First-principles data

We ran SevenNet-0 (machine-learned potential) on Mg2ZnO3 (I4/mmm, No. 139) and found that its cell volume is 117.9 Å³ and its number of atoms in the cell is 12.

When Lu15W8TcO48 (P2, No. 3) is calculated with DFT-r2SCAN, the cell volume (Z = 1) is 849.6 Å³ and the volume per atom is 11.80 Å³.

When TaMoSe2Te2 (P3m1) is calculated with PBE+D3(BJ), the cell volume is 136.7 Å³ and the number of formula units Z is 1.

We ran DFT-r2SCAN on Co2Cd2Ge (P-3m1, No. 164) and found that its cell volume (Z = 1) is 78.75 Å³.

We ran optB88-vdW on VMoAs2 (P-3m1, No. 164) and found that its cell volume (4 atoms) is 63.63 Å³.

When AlTaO4 (P2/c, No. 13) is calculated with MACE-MPA-0 (machine-learned potential), the cell volume (Z = 2) is 124.2 Å³ and the volume per atom is 10.35 Å³.

When Y3Zn9Si2 (Immm) is calculated with DFT-r2SCAN, the cell volume (Z = 2) is 485.2 Å³.

We ran HSE06+D3 on C18H12F4 (P-1, No. 2) and found that its cell volume is 343.4 Å³ and its number of atoms in the cell is 34.

When Rb2KMg2H7 (I4/mmm) is calculated with DFT-r2SCAN, the cell volume (Z = 2) is 368.9 Å³ and the volume per atom is 15.37 Å³.

When MgZnO2 (Pmn21) is calculated with PET-OMat-S (machine-learned potential), the cell volume (8 atoms) is 98.49 Å³.

When KBiSTe (Cm, No. 8) is calculated with DFT-PBEsol, the cell volume (Z = 8) is 1025 Å³.

When Cs2GaTaSe4S (C2) is calculated with r2SCAN+rVV10, the cell volume (36 atoms) is 1126 Å³.